Calculated properties

| formula | space group | functional | result |
|---|---|---|---|
| GaAl3N2P2 | P3m1 | HSE06 | unit cell volume 122.2 Å³; number of formula units Z 1 |
| Cr2Rh8Pt | C2/m | r2SCAN | cell volume V (Z = 2) 302.3 Å³ |
| Li2CdPbO4 | P2/m | r2SCAN | unit cell volume 92.86 Å³; number of atoms in the cell 8 |
| SrSnSiS4 | Ama2 | r2SCAN+rVV10 | unit-cell volume (Z = 4) 674.0 Å³ |
| TiTaSb (titanium tantalum antimonide) | I4/mmm | PET-MAD-S 1.6 (machine-learned potential) | unit-cell volume (12 atoms) 233.0 Å³ |
| intermetallic ZrOs2IrBe2 | Cmmm | r2SCAN | unit cell volume (12 atoms) 166.8 Å³ |
| Ti2Se5S | Pm | r2SCAN+D3(BJ) | unit cell volume 167.9 Å³; number of formula units Z 1 |
| BaCuP (barium copper phosphide) | I41md | PBEsol | unit cell volume 265.9 Å³; number of formula units Z 4 |
| SnZnSe2 | R-3m | r2SCAN | cell volume (hexagonal axes, 12 atoms) 274.2 Å³; volume per atom 22.85 Å³ |
| Sr2ZnCd3Ge2Si2 | C2 | r2SCAN | cell volume V 446.1 Å³; number of formula units Z 2 |
| Mn2Ga2Si (manganese gallium silicide) | P-3m1 | PBEsol | volume of the conventional unit cell 68.86 Å³; number of atoms in the cell 5 |
| intermetallic CoCu5 | C2/m | SevenNet-l3i5 (machine-learned potential) | unit cell volume (12 atoms) 140.1 Å³ |
| intermetallic Mg5Ni3Zn2 | Cmcm | r2SCAN | cell volume V 648.4 Å³; number of formula units Z 4 |
| Pb2Zr2Se3Te3 | Amm2 | PBE | volume of the unit cell 710.5 Å³; number of atoms in the cell 20 |
| wolframite-type MgWO4 | P2/c | r2SCAN+D4 | volume of the conventional unit cell (12 atoms) 130.1 Å³ |
| Ba3Zr2SnO9 (barium zirconium tin oxide) | P-3m1 | PBE | unit cell volume 223.7 Å³; number of atoms in the cell 15 |
| PbSnP2 | P3m1 | PET-OMAD-S+D3(BJ) (machine-learned potential) | cell volume (4 atoms) 113.6 Å³ |
| intermetallic Ti6RhGa | P-6m2 | r2SCAN | cell volume V (Z = 1) 129.8 Å³ |
| Fr3KCd2F9 (francium potassium cadmium fluoride) | P-3m1 | r2SCAN | unit cell volume (15 atoms) 295.4 Å³ |
| Hf2SnSe4Te2 | P3m1 | r2SCAN+D3(BJ) | volume of the unit cell (9 atoms) 248.6 Å³ |
| La2Cu(SeO3)4 | P21/c | r2SCAN+U+rVV10 | volume of the unit cell (Z = 2) 585.6 Å³; volume per atom 15.41 Å³ |
| Hf4BiSbAs2 | P-6m2 | r2SCAN | cell volume V (8 atoms) 176.2 Å³; volume per atom 22.02 Å³ |
| Al3B2P4O16(PO4) | C2 | r2SCAN | unit cell volume (Z = 2) 771.0 Å³; volume per atom 12.85 Å³ |
| Ti3C2Si | P63/mmc | r2SCAN | unit-cell volume 144.1 Å³; number of formula units Z 2 |